Computed values

Q: What does r2SCAN give for Hf3RuAl3Si2 [P-62m, #189]?
A: The cohesion energy calculated with SO coupling is 5.61 eV atom⁻¹.

Task: estimate the r2SCAN+rVV10 result for C16H20AuN4NaO4S6 [P-1, #2].
Answer: B/G 1.99, longitudinal wave velocity 3.24 km s⁻¹, sound velocity vT (shear mode) 1.78 km s⁻¹, Debye velocity 1.98 km s⁻¹, θD 264 K and κL,min 0.76 W/(m·K)

Q: What does r2SCAN+rVV10 give for LiAg2CaBr6 [P-1]?
A: The magnetization M is 0.00 μB/atom.

Q: What does r2SCAN give for Li2AgF4 [C2/c]?
A: The ΔHf is -2.36 eV atom⁻¹.

Task: estimate the HSE06 result for CdZnPdF6 [P-31c, #163].
Answer: calculated minimum vertical gap between the valence and conduction bands 4.20 eV

Q: What does r2SCAN give for Na3Ca3AlP4 [P63mc]?
A: The max. phonon frequency is 436 cm⁻¹, the zone-center wavenumber νLO of the highest longitudinal mode is 435 cm⁻¹, the average phonon wavenumber is 198 cm⁻¹, the Debye temperature θD from the average phonon frequency is 381 K, the maximum phonon gap is 28 cm⁻¹ and the vibrational energy at 0 K is 36.9 meV per atom.

Q: What does HSE06 give for In4GaP4Sb [Imm2, #44] (pressurized to 1.5 GPa)?
A: The calculated smallest direct gap is 0.890 eV.

Q: What does r2SCAN+U+rVV10 give for Cs3MnCl7 [P4/mbm, #127]?
A: The hole eff. mass (ab plane) is 4.8 m_e and the effective mass of holes in the c direction is 2.9 m_e.